Crystal; Space group; Case; Theory; Remark; Result
IrRhPt10; C2/m, No. 12; -; HSE06; -; D(E) averaged from about 0.4 eV below to about 0.4 eV above EF 1.097 states/eV per atom
Ti6Co5Ni3Zn2; Pm, No. 6; -; PBEsol; -; "D(E) averaged from about 0.4 eV below to about 0.4 eV above EF 0.940 states/eV per atom; spin polarization P close to the Fermi level 2.16 %; largest atomic spin magnetic moment 0.329 μ_B; E_mix (ref. Ti3Co4Zn and Ti3Ni4Zn, both R-3m) 10.01 meV per atom"
BaAu2Sn; R-3m; Cd substituting for Au, 1 in 16; HSE12s; -; D(E) averaged from about 0.4 eV below to about 0.4 eV above EF 0.321 states/eV per atom
CrPt6Cu; P4/mmm, No. 123; P4/mmm ordering, 33% unlike pairs; r2SCAN; -; "D(E) averaged from about 0.4 eV below to about 0.4 eV above EF 0.970 states/eV per atom; spin polarization P close to the Fermi level 22.13 %; largest atomic spin magnetic moment 2.677 μ_B"
Sr2AgZn; Pm, No. 6; -; BEEF-vdW; -; D(E) averaged from about 0.4 eV below to about 0.4 eV above EF 0.746 states/eV per atom
NbW2Mo; Fm-3m, No. 225; niobium-site tantalum, dopant: Ta, 12.5%; HISS; -; D(E) averaged from about 0.4 eV below to about 0.4 eV above EF 0.348 states/eV per atom
Sr2Cu3O5; Cmmm, No. 65; -; HISS; -; D(E) averaged from about 0.4 eV below to about 0.4 eV above EF 0.205 states/eV per atom
CoPdAu2In; P3m1; +2% uniaxial strain along [0001], other dimensions held; PBEsol; -; "D(E) averaged from about 0.4 eV below to about 0.4 eV above EF 0.945 states/eV per atom; largest atomic spin magnetic moment 1.891 μ_B; elastic strain energy 4.558 meV per atom; uniaxial tensile stress (negative in compression) 3.943 GPa"
CdCo3V4O12; Im-3, No. 204; -; r2SCAN; doubtful: the cells may be in different spin or electronic states, so their differences needn't come from the stated change; "D(E) averaged from about 0.4 eV below to about 0.4 eV above EF 0.520 states/eV per atom; spin polarization P close to the Fermi level 69.43 %"
Nb2Ni3Pt; C2, No. 5; -; PBEsol; -; "D(E) averaged from about 0.4 eV below to about 0.4 eV above EF 0.729 states/eV per atom; isotropic shear modulus μ (Hill approximation) 78.55 GPa; E_VRH 211.8 GPa; frequency of the highest optical mode at Γ in the computed cell 280.7 1/cm; E_mix (ref. NbPt2 and NbNi2, both Immm) -0.167 meV per atom; VRH Poisson's ratio 0.348"
Sr2Rh2GeSi; P4mm; -; PBEsol; -; D(E) averaged from about 0.4 eV below to about 0.4 eV above EF 0.523 states/eV per atom
Y5S6; C2/m, No. 12; applied [010]–[001] shear of +3.38%; MS-PBEl; -; D(E) averaged from about 0.4 eV below to about 0.4 eV above EF 0.351 states/eV per atom